When non-crystalline Ni50W38B12 is calculated with r2SCAN meta-GGA (remark: a learned potential made the glass; this method failed its lab check), the κe + κL at 100 K is 2.14 W/m-K, the κe + κL at 150 K is 3.06 W/m-K, the κe + κL at 200 K is 3.94 W/m-K, the κe + κL at 250 K is 4.80 W/m-K, the κe + κL at 400 K is 7.35 W/m-K and the κe + κL at 500 K is 9.07 W/m-K.

We ran r2SCAN + spin-orbit coupling on conduction electrons in cubic PtBe5 [#216] (remark: The undoped crystal's own electrons and holes change the coefficient by 10 μV/K or more up to 10¹⁹ per cm³ at 300 K, up to 10²⁰ at 600 K and up to 10²¹ at 900 K, and the second set's often at heavier doping and lower temperature too. Those values, of which some even have their sign reversed, hang on the gap, and on giving electrons and holes the same relaxation time. HSE06 gives these bands a gap of 0.31 eV) and found that its peak relaxation-time-normalized power factor at 300 K is 25 ×10¹⁰ W/(m K² s), its peak relaxation-time-normalized power factor at 600 K is 69 ×10¹⁰ W/(m K² s) and its peak relaxation-time-normalized power factor at 900 K is 93 ×10¹⁰ W/(m K² s).

We ran r2SCAN meta-GGA on tetragonal Hf5TaAg2 [#115] (-1.2% strain applied along the [001] axis) and found that its density of states within about 0.2 eV of the Fermi energy is 0.877 states/eV per atom, its strain energy Es is 2.117 meV/atom and its applied uniaxial stress (σ > 0 for tension) is -2.860 GPa.

When monoclinic U2CoGe2 [#12] is calculated with r2SCAN meta-GGA, the largest atom-resolved magnetic moment is 1.92 μB, the Js is 0.00 T and the magnitude of the spin polarization at the Fermi level is 0.00 %.

We ran r2SCAN+U on orthorhombic MnAl2TeO8 [#65] and found that its abs(m_spin) on Mn (SOC) is 2.59 μB.

We ran HSE06 hybrid DFT on an interstitial C atom in glassy La0.2Al0.2O0.6 (site-to-site average) (remark: this method missed its lab check; a learned potential made the glass) and found that its vertical trap level above the valence band edge for q = -1 → 0 is 2.07 eV, its Ec − E_vert(-1→0) is 3.20 eV, its vertical trap level above the valence band edge for q = -2 → -1 is 2.40 eV, its Ec − E_vert(-2→-1) is 2.87 eV, its vertical trap level above the valence band edge for q = -3 → -2 is 1.82 eV and its Ec − E_vert(-3→-2) is 3.44 eV.

When Sr2PbTi4SnO12 [Pmm2] is calculated with r2SCAN meta-GGA, the formation enthalpy is -2.98 eV per atom.

We ran r2SCAN meta-GGA on the (010) facet of orthorhombic Co6Al5Si [#65] (outermost layer Co2Al2, subsurface Co2AlSi) and found that its γ_surf is 2.19 J/m2.

We ran r2SCAN with HSE06 band edges on P on Si's site in Zn2SnSiAs4 [I-4] and found that its number of unpaired electrons (q = +1) is 0.00, its number of unpaired electrons (q = 0) is 1 and its number of unpaired electrons (q = -1) is 0.00.

When the (110) surface of chalcopyrite BeSiAs2 [I-42d] is calculated with band alignment in G0W0 (on r2SCAN's bands), the surface G₀W₀ ionisation potential (IP) is 6.10 eV and the E_vac − E_CBM (G0W0, most stable face) is 4.19 eV.

When Mn5ON4 [Immm] is calculated with r2SCAN meta-GGA, the net magnetization is 0.00 μB/atom.

When hexagonal Ba7SiO4(BO3)3Br [#186] is calculated with r2SCAN meta-GGA, the electron band mass is 1.80 mₑ.